Simulation summary

AlCo₂SbTa₂ (space group I4̄2d), (101) facet, TaSb-terminated, with Co and TaAl beneath, from the bulk band edges; HSE06; surface ionization potential (IP): 4.8 eV
CsGaS₂-mC16; r²SCAN+rVV10; √⟨u_a²⟩ of S at 298 K: 0.151 Å; rms displacement of S along the b axis at 298 K: 0.154 Å; square root of the c-axis mean-square displacement (MSD) of S at 298 K: 0.121 Å
OsSSb (space group P2₁/c), T = 600 K; r2SCAN; κL along a: 14 W/(m K); b-axis lattice thermal conductivity: 11 W/(m K); lattice thermal conductivity along the c axis: 14 W/(m K)
AsCaN₄P (space group Cc); PET-MAD-S 1.6 (machine-learned potential); mean atomic volume: 13 Å3/atom
Co₃La₂ (space group Fdd2); r2SCAN; La 5d PDOS per atom integrated over occupied states: 2.4; occupied La 5d band centre relative to EF: -2.07 eV; La 4f PDOS per atom integrated over occupied states: 0.2; occupied La 4f band centre relative to EF: -1.44 eV; Co 3d PDOS per atom integrated over occupied states: 7.8; occupied Co 3d band centre relative to EF: -2.10 eV
Al₂B₂F₂O₆Sn (space group I4₁/amd), silicon-for-boron substitution; r²SCAN with HSE06 band edges; ZPL position for electron capture by a center of charge +1: 2.99 eV; lattice reorganization energy λ (e⁻ capture, initial q = +1): 2.50 eV; ⟨ħω⟩ (e⁻ capture, initial q = +1): 24 meV; lower limit of the Huang-Rhys parameter for electron capture at q = +1: 103.0; classical electron capture barrier for charge state +1: 0.02 eV
Al₂Cu₂NiPtTi₂ (space group P4̄m2); r2SCAN; optical reflectivity R at 450 nm: 41 %; optical reflectivity R at 550 nm: 43 %; optical reflectivity R at 633 nm: 49 %; optical reflectivity R at 650 nm: 49 %
Ca₂Rh (space group C2/m); r2SCAN; Ca 3d contribution to N(EF) in states per eV per Ca atom: 0.29; Rh 4d contribution to N(EF) in states per eV per Rh atom: 0.32